DFT results

Ca2MoNi3P4 (space group P-4m2, No. 115)
functional: DFT-r2SCAN
remark: metallic, and in good metals electrons carry most of the heat
bulk over shear modulus: 1.97
longitudinal sound speed: 6.40 km/s
transverse sound speed: 3.52 km/s
mean sound speed: 3.93 km/s
Debye temperature: 473 K
minimum lattice thermal conductivity: 1.2 W/(m K)

Co6GeMn5 (space group Immm, No. 71)
functional: DFT-r2SCAN
remark: metallic, and in good metals electrons carry most of the heat
bulk over shear modulus: 1.70
longitudinal sound speed: 6.61 km/s
transverse sound speed: 3.79 km/s
mean sound speed: 4.21 km/s
Debye temperature: 556 K
minimum lattice thermal conductivity: 1.6 W/(m K)

Co2Ni8Rh (space group C2/m, No. 12)
functional: DFT-r2SCAN
remark: metallic, and in good metals electrons carry most of the heat
bulk over shear modulus: 2.16
longitudinal sound speed: 6.15 km/s
transverse sound speed: 3.29 km/s
mean sound speed: 3.68 km/s
Debye temperature: 493 K
minimum lattice thermal conductivity: 1.4 W/(m K)

cesium hexafluoroplatinate(IV) (Cs2PtF6) (space group Fm-3m, No. 225)
functional: DFT-r2SCAN
bulk over shear modulus: 2.36
longitudinal sound speed: 2.28 km/s
transverse sound speed: 1.19 km/s
mean sound speed: 1.33 km/s
Debye temperature: 145 K
minimum lattice thermal conductivity: 0.35 W/(m K)

MgPd2Sn (space group Fm-3m, No. 225)
functional: DFT-r2SCAN
remark: metallic, and in good metals electrons carry most of the heat
bulk over shear modulus: 3.06
longitudinal sound speed: 4.53 km/s
transverse sound speed: 2.16 km/s
mean sound speed: 2.43 km/s
Debye temperature: 283 K
minimum lattice thermal conductivity: 0.75 W/(m K)

YZrO3 (space group C2)
functional: DFT-r2SCAN
bulk over shear modulus: 2.08
longitudinal sound speed: 7.09 km/s
transverse sound speed: 3.84 km/s
mean sound speed: 4.28 km/s
Debye temperature: 531 K
minimum lattice thermal conductivity: 1.4 W/(m K)

IrK2O4Rb2 (space group C2/m, No. 12)
functional: DFT-r2SCAN
bulk over shear modulus: 1.73
longitudinal sound speed: 3.38 km/s
transverse sound speed: 1.93 km/s
mean sound speed: 2.14 km/s
Debye temperature: 235 K
minimum lattice thermal conductivity: 0.55 W/(m K)

MgV4O10·4H2O (space group P-1, No. 2)
functional: r2SCAN+U
bulk over shear modulus: 2.01
longitudinal sound speed: 5.28 km/s
transverse sound speed: 2.89 km/s
mean sound speed: 3.22 km/s
Debye temperature: 433 K
minimum lattice thermal conductivity: 1.3 W/(m K)

Ba6Bi3O (space group Cmc21)
functional: r2SCAN+rVV10
remark: metallic, and in good metals electrons carry most of the heat
bulk over shear modulus: 3.28
longitudinal sound speed: 2.45 km/s
transverse sound speed: 1.14 km/s
mean sound speed: 1.28 km/s
Debye temperature: 107 K
minimum lattice thermal conductivity: 0.21 W/(m K)

F8KPu2 (space group C2/m, No. 12)
functional: DFT-r2SCAN
remark: metallic, and in good metals electrons carry most of the heat
bulk over shear modulus: 2.42
longitudinal sound speed: 3.61 km/s
transverse sound speed: 1.87 km/s
mean sound speed: 2.09 km/s
Debye temperature: 252 K
minimum lattice thermal conductivity: 0.67 W/(m K)

AgInMn2S4 (space group I-42m, No. 121)
functional: DFT-r2SCAN
bulk over shear modulus: 3.69
longitudinal sound speed: 4.42 km/s
transverse sound speed: 1.97 km/s
mean sound speed: 2.22 km/s
Debye temperature: 233 K
minimum lattice thermal conductivity: 0.58 W/(m K)

As3SiTe4Y8 (space group R-3m, No. 166)
functional: r2SCAN+rVV10
remark: metallic, and in good metals electrons carry most of the heat
bulk over shear modulus: 1.55
longitudinal sound speed: 4.88 km/s
transverse sound speed: 2.88 km/s
mean sound speed: 3.19 km/s
Debye temperature: 317 K
minimum lattice thermal conductivity: 0.66 W/(m K)

AlNi2Sc2 (space group Immm, No. 71)
functional: DFT-r2SCAN
remark: metallic, and in good metals electrons carry most of the heat
bulk over shear modulus: 2.65
longitudinal sound speed: 6.01 km/s
transverse sound speed: 3.01 km/s
mean sound speed: 3.38 km/s
Debye temperature: 399 K
minimum lattice thermal conductivity: 1.1 W/(m K)

VNi2B4 (space group Immm)
functional: DFT-r2SCAN
remark: metallic, and in good metals electrons carry most of the heat
bulk over shear modulus: 1.75
longitudinal sound speed: 8.83 km/s
transverse sound speed: 5.03 km/s
mean sound speed: 5.59 km/s
Debye temperature: 837 K
minimum lattice thermal conductivity: 2.7 W/(m K)

AsGaNi6 (space group P4/mmm, No. 123)
functional: DFT-r2SCAN
remark: metallic, and in good metals electrons carry most of the heat
bulk over shear modulus: 2.34
longitudinal sound speed: 5.92 km/s
transverse sound speed: 3.09 km/s
mean sound speed: 3.46 km/s
Debye temperature: 462 K
minimum lattice thermal conductivity: 1.4 W/(m K)

PrTe2Tl (space group R-3m, No. 166)
functional: r2SCAN+rVV10
bulk over shear modulus: 1.68
longitudinal sound speed: 2.97 km/s
transverse sound speed: 1.71 km/s
mean sound speed: 1.90 km/s
Debye temperature: 171 K
minimum lattice thermal conductivity: 0.32 W/(m K)